First-principles data

orthorhombic AuSi (Cmcm); DFT (r2SCAN); plasma frequency: 1.27 eV; rms Fermi velocity: 5.85 ×10⁵ m/s; resistivity times mean free path: 184 ×10⁻¹⁶ Ω m²; lowest plasma frequency: 0.86 eV; highest plasma frequency: 1.48 eV; resistivity times mean free path along best axis: 136 ×10⁻¹⁶ Ω m²
Hg0.1875Zn0.8125Se/Ge on Ge(110); HSE06 + SOC; hole barrier from the first layer into the second: -1.14 eV; calculated first layer's gap: 1.66 eV; calculated second layer's gap: 0.716 eV
anticotunnite dilithium oxide, -3% biaxial strain in the (100) plane; GLLB-SC; electron effective mass: 0.85 m_e
trigonal AlPbTeO$_{6}$ (P$\bar{3}$1c); DFT (r2SCAN); states at the Fermi level per eV per atom of its element (Pb 6s): 0.71; states at the Fermi level per eV per atom of its element (Pb 6p): 0.016; states at the Fermi level per eV per atom of its element (Al 3p): 0.019; states at the Fermi level per eV per atom of its element (Te 5s): 0.009; states at the Fermi level per eV per atom of its element (Te 5p): 0.021; states at the Fermi level per eV per atom of its element (O 2p): 0.21
Ca2TiTaO6 (P21/m); r2SCAN+U; bulk over shear modulus: 1.86; longitudinal sound speed: 7.18 km/s; transverse sound speed: 4.02 km/s; mean sound speed: 4.47 km/s; Debye temperature: 583 K; minimum lattice thermal conductivity: 1.6 W/(m K)
cubic GaRhNiTi (F$\bar{4}$3m); DFT (r2SCAN); wavelength (dip in reflectance): 510 nm; reflectance (dip in reflectance): 42 %
trigonal V$_{10}$Si$_{6}$N (P$\bar{3}$1m); DFT (r2SCAN); elastic constant (C11): 412 GPa; elastic constant (C12): 133 GPa; elastic constant (C13): 111 GPa; elastic constant (C33): 393 GPa; elastic constant (C44): 142 GPa; elastic constant (C15): 8.9 GPa
monoclinic Ga$_{2}$NiNa$_{3}$O$_{6}$ (C2/m); r2SCAN+U; volume: 10.1 Å³/atom
cubic Cu$_{3}$Ta (Pm$\bar{3}$m); rVV10; bulk modulus: 157 GPa
tetragonal Cs$_{4}$TeI$_{2}$ (I4/mmm); DFT (r2SCAN); electronic permittivity by r2SCAN: 3.29
orthorhombic Sn$_{3}$Sr$_{7}$O$_{2}$ (Cmmm); DFT (r2SCAN); field gradient Vzz (O): -1.33 ×10²¹ V/m²; field gradient's asymmetry (O): 0.33; quadrupole coupling size (O): 0.822 MHz; highest NQR line (O): 0.242 MHz
BaAg2In6 (P4/mmm); DFT (r2SCAN); bulk modulus: 47 GPa
rhombohedral InYLi$_{2}$Br$_{6}$ (R3); hybrid DFT (HSE06); calculated least direct gap: 4.02 eV; calculated band gap with spin-orbit coupling: 3.89 eV
orthorhombic manganese ditelluride (MnTe$_{2}$) (Pnnm); DFT (r2SCAN); field gradient Vzz (Mn): 0.91 ×10²¹ V/m²; field gradient's asymmetry (Mn): 0.53; quadrupole coupling size (Mn): 7.29 MHz; highest NQR line (Mn): 2.08 MHz; field gradient Vzz (Te): 66.1 ×10²¹ V/m²; field gradient's asymmetry (Te): 0.13
hexagonal SnInTi$_{4}$N$_{2}$ (P$\bar{6}$m2); DFT (r2SCAN); electrons per atom (filled shells, Ti 3d): 2.8; band centre from the Fermi level (filled shells, Ti 3d): -2.61 eV; electrons per atom (filled shells, In 5s): 1.1; band centre from the Fermi level (filled shells, In 5s): -5.97 eV; electrons per atom (filled shells, In 5p): 2.3; band centre from the Fermi level (filled shells, In 5p): -3.29 eV
Nb2SnSe6 (P-3m1); HSE06+D3(BJ) (remark: without LO-TO splitting); highest zone-center phonon: 315 cm-1
orthorhombic Sn$_{2}$AgTe$_{3}$ (Immm); hybrid DFT (HSE06); formation energy: -0.21 eV/atom
hexagonal Ca$_{3}$BPO$_{3}$ (P6$_{3}$/mmc); DFT (r2SCAN); lattice constant a: 5.052 Å; lattice constant c: 11.87 Å
monoclinic Ca$_{5}$P$_{8}$ (C2/m), +2% biaxial strain in the (001) plane; hybrid DFT (HSE06); electron effective mass: 0.49 m_e
triclinic ZnMg$_{5}$TeS$_{2}$Se$_{3}$ (P1); hybrid DFT (HSE06); calculated band gap: 3.21 eV
Cu2FeAsO6 (P1), at 600 K; r2SCAN+U; lattice thermal conductivity within one 100 nm grain (a): 3.0 W/(m K); lattice thermal conductivity within one 100 nm grain (b): 2.9 W/(m K); lattice thermal conductivity within one 100 nm grain (c): 2.9 W/(m K)
trigonal Zn$_{3}$La$_{3}$SbSi$_{2}$O$_{14}$ (P321); hybrid DFT (HSE06); calculated least direct gap: 5.26 eV; calculated band gap with spin-orbit coupling: 5.22 eV; calculated least direct gap with spin-orbit coupling: 5.26 eV
monoclinic MoTaCe$_{2}$N$_{6}$ (P2$_{1}$/c); DFT (r2SCAN); states at the Fermi level: 0.40 per eV per atom
rhombohedral Ho$_{4}$Ba$_{3}$O$_{9}$ (R32), (0001) slab, Ho termination above 3 O, from the bulk band edges; DFT (r2SCAN) (remark: 4f levels left out); surface ionization energy: 2.21 eV
hexagonal SnCuLa$_{3}$Se$_{7}$ (P6$_{3}$), +2.4% biaxial strain in the (0001) plane, other dimensions held; DFT (r2SCAN); lowest optical phonon at the zone centre (negative if imaginary): 37.16 cm⁻¹; mean electronic relative permittivity: 7.726; long-wavelength refractive index (mean over directions): 2.780
trigonal MnZn$_{4}$S$_{5}$ (P3m1); r2SCAN+rVV10; bulk modulus: 77 GPa
monoclinic Y$_{4}$SbAsSe$_{2}$ (P2/m), W$_{\mathrm{Sb}}$ defect, 1 in 4; DFT-PBEsol; substitution energy: 6.14 eV
orthorhombic palladium(II) iodate (Pd(IO$_{3}$)$_{2}$) (Pbca); PBE+D3; formation energy: -0.30 eV/atom
triclinic Ti$_{2}$RbBr$_{8}$ (P$\bar{1}$); r2SCAN+U+rVV10; magnetisation: 0.031 T; spin polarisation at Fermi level: 100 %
amorphous Ge6S50Te44; r2SCAN+rVV10 (remark: a learned potential made the glass); harmonic heat capacity (100 K): 0.217 J/(g K); harmonic heat capacity (150 K): 0.258 J/(g K); harmonic heat capacity (200 K): 0.281 J/(g K); harmonic heat capacity (250 K): 0.295 J/(g K); harmonic heat capacity (300 K): 0.303 J/(g K); harmonic heat capacity (400 K): 0.312 J/(g K)
triclinic AsP$_{2}$O$_{7}$ (P1); DFT (r2SCAN); electron density of states mass: 6.8 m_e; effective density of conduction states at 300 K: 4.4e+20 per cm³; distance to the next conduction band: 2.00 eV; hole mass: 5.0 m_e; hole density of states mass: 7.3 m_e; effective density of valence states at 300 K: 4.9e+20 per cm³
trigonal In$_{2}$Pt$_{3}$PdLa$_{2}$ (P3m1); DFT (r2SCAN); reflectance (450 nm): 43 %; reflectance (550 nm): 41 %; reflectance (633 nm): 52 %; reflectance (650 nm): 55 %